Calculated properties

InAsSe [Pnma] was studied in r2SCAN+rVV10, where its net moment equals 0.00 μB/formula unit. LaSnO [P4/nmm, no. 129] was studied in PBEsol, where its net moment equals 0.00 μB/formula unit. Zn(OH)2·3H2O [Cc, no. 9] was studied in r2SCAN+rVV10, where its net moment equals 0.00 μB/formula unit. Within r2SCAN+rVV10, BaCu3O4 [Cmmm, no. 65] is found to have a net moment of 0.00 μB/formula unit.